DFT results

1. Ag1 In2 Ni1 Pd1 (P3m1, no. 156): PBEsol unit cell volume 88.25 Å³, number of formula units Z 1, volume per atom 17.65 Å³
2. Cr3 In1 S4 Se2 (Imm2, no. 44): r2SCAN cell volume 1634 Å³, number of atoms in the cell 80
3. Au1 Pt3 (Pm-3m, no. 221): PBEsol unit cell volume (Z = 1) 61.89 Å³
4. Ge1 Na5 O48 P12 Sb5 Sr1 (P2/m, no. 10): r2SCAN cell volume (Z = 1) 912.2 Å³
5. Pd (Fm-3m): LDA cell volume V (4 atoms) 56.39 Å³, volume per atom 14.10 Å³
6. chromium(II) pyrophosphate (Cr2P2O7) (C2/m, no. 12): r²SCAN+rVV10 unit cell volume 253.7 Å³, number of atoms in the cell 22, volume per atom 11.53 Å³
7. Br5 Pd1 Rb2 (P4/mmm, no. 123): r²SCAN+rVV10 cell volume V 543.2 Å³, number of formula units Z 2
8. Au1 S1 Sc4 Se2 (P2/m, no. 10): r2SCAN volume of the unit cell (Z = 1) 161.4 Å³
9. hafnium(IV) selenide (HfSe2) (Pca2_1, no. 29): SCAN+rVV10 volume of the conventional unit cell 268.6 Å³, number of atoms in the cell 12
10. ordered PbSe0.5Te0.5 (P3m1, no. 156): RPBE conventional cell volume (4 atoms) 172.3 Å³
11. chalcopyrite lithium indium disulfide: r2SCAN cell volume V 365.2 Å³, number of formula units Z 4, volume per atom 22.83 Å³
12. Ag1 In1 Mg2 Se4 (I-42m, no. 121): r2SCAN cell volume V 433.4 Å³, number of formula units Z 2, volume per atom 27.09 Å³
13. CsAuHg (Cmcm): PBE unit-cell volume 486.0 Å³, number of formula units Z 4
14. beta-titanium: PBE volume of the conventional unit cell (2 atoms) 34.40 Å³
15. H4 La1 Sr1 (P4/mmm, no. 123): r2SCAN unit cell volume 94.62 Å³, number of atoms in the cell 6, volume per atom 15.77 Å³
16. Hf(Se2O5)(SeO4) (Cc): r2SCAN volume of the unit cell 827.3 Å³, number of formula units Z 4
17. NiAs-type MgSe (P63/mmc): r2SCAN unit-cell volume (4 atoms) 82.20 Å³
18. Ag1 Cu1 Sn1 (I4/mmm, no. 139): r2SCAN unit cell volume 221.1 Å³, number of formula units Z 4, volume per atom 18.43 Å³
19. CuNiO2 (C2/m): PET-OMat-S (machine-learned potential) unit-cell volume 88.02 Å³, number of formula units Z 2
20. Al2 As2 Ga1 P1 (I-4m2, no. 119): GFN1-xTB (tight binding) volume of the conventional unit cell (Z = 2) 266.1 Å³
21. BaSrMo2O8 (Pm): LDA cell volume 180.1 Å³, number of formula units Z 1
22. S5 Sm2 Sn1 (Pbam, no. 55): PBE conventional cell volume 349.9 Å³, number of atoms in the cell 16
23. Li2 O6 Te1 W1 (P2_1/c, no. 14): PBEsol conventional cell volume (Z = 4) 480.4 Å³, volume per atom 12.01 Å³
24. Ba1 Ge2 In3 (C2/m, no. 12): r2SCAN unit-cell volume 660.7 Å³, number of atoms in the cell 24